Task: estimate the DFT-PBEsol result for ordered Mg0.2Zn0.8Te0.6Se0.4 (space group P1, triclinic).
Answer: average electron effective mass 0.10 m_0

Q: What does SG4 give for YCoSn2 (space group Cmcm, orthorhombic)?
A: The calculated band gap Eg is 0.0 eV.

Q: What does DFT-PBEsol give for Fe3Sn (space group P63/mmc)?
A: The calculated band gap Eg is 0.0 eV.

Task: estimate the DFT (r2SCAN) result for Sc4FeCo3 (space group I4/mmm, tetragonal).
Answer: magnetic moment on the iron atom 2.24 μB

Q: What does r2SCAN+rVV10 give for BiScS2 (space group P1, triclinic) (T = 300 K)?
A: The lattice contribution to the thermal conductivity parallel to a is 2.4 W m⁻¹ K⁻¹, the κL along b is 2.1 W m⁻¹ K⁻¹ and the c-axis phonon thermal conductivity kph is 0.73 W m⁻¹ K⁻¹.

Task: estimate the hybrid DFT (HSE06) result for Ir2SiS3 (space group P21).
Answer: atomic volume 15 Å^3/atom

Q: What does DFT (r2SCAN) give for Au4Zn2AlSn (space group R-3m, rhombohedral)?
A: The atomic volume is 18 Å^3/atom.

Task: estimate the DFT (r2SCAN) result for YMg9Ag3 (space group C2/m, monoclinic).
Answer: interband contribution to ε2 at 0.5 eV 119, interband contribution to ε2 at 0.75 eV 59, interband contribution to ε2 at 1 eV 35, interband contribution to ε2 at 1.25 eV 21, interband contribution to ε2 at 1.5 eV 16 and interband contribution to ε2 at 2 eV 17

Task: estimate the DFT (r2SCAN) result for SrMg8Ag4 (space group I4/mmm, tetragonal).
Answer: free-carrier plasma frequency 5.13 eV, Fermi velocity vF (rms) 6.65 ×10⁵ m/s, product of resistivity and mean free path 14.0 ×10⁻¹⁶ Ω m², minimum plasma frequency 5.10 eV, largest intraband plasma frequency 5.15 eV and ρλ along the most favorable axis 13.8 ×10⁻¹⁶ Ω m²

Task: estimate the r2SCAN+rVV10 result for F-43m InP(110) on P63/mmc K3Bi(10-10), fit 2.
Answer: interface separation energy 0.557 J/m², minimum interfacial distance 3.05 angstrom and potential step due to the interface dipole 2.10 eV

Q: What does DFT (r2SCAN) give for the (10-10) surface of YScVFe3 (space group P63mc)?
A: The surface formation energy is 1.5 J/m².

Q: What does r2SCAN+rVV10 give for Ta(110) on Y2O3(110) (bixbyite structure) (remark: this method failed a lab check: a work of adhesion's change between two substrates)?
A: The work of interfacial separation per unit area is 1.80 J/m², the work of adhesion Wad (at most 2γ_metal) is 1.80 J/m² and the wetting angle is 112 degrees.